Calculated properties

1. SrGaAlS4 [P4/nbm]: DFT-r2SCAN vibrational free energy (50 K) 42 meV/atom, vibrational free energy (100 K) 39 meV/atom, vibrational free energy (200 K) 24 meV/atom, vibrational free energy (298 K) -1 meV/atom, vibrational free energy (600 K) -118 meV/atom, vibrational free energy (1000 K) -332 meV/atom
2. ordered Cd₀.₈Zn₀.₂Te [#160]: r2SCAN+rVV10 vibrational free energy (50 K) 17 meV/atom, vibrational free energy (100 K) 9 meV/atom, vibrational free energy (200 K) -22 meV/atom, vibrational free energy (298 K) -65 meV/atom, vibrational free energy (600 K) -240 meV/atom, vibrational free energy (1000 K) -533 meV/atom
3. Sr₃SF₃ [#148]: DFT-r2SCAN vibrational free energy (50 K) 33 meV/atom, vibrational free energy (100 K) 30 meV/atom, vibrational free energy (200 K) 13 meV/atom, vibrational free energy (298 K) -15 meV/atom, vibrational free energy (600 K) -142 meV/atom, vibrational free energy (1000 K) -371 meV/atom
4. CaMg(PO4)F [C2/c]: DFT-r2SCAN vibrational free energy (50 K) 83 meV/atom, vibrational free energy (100 K) 81 meV/atom, vibrational free energy (200 K) 74 meV/atom, vibrational free energy (298 K) 59 meV/atom, vibrational free energy (600 K) -17 meV/atom, vibrational free energy (1000 K) -172 meV/atom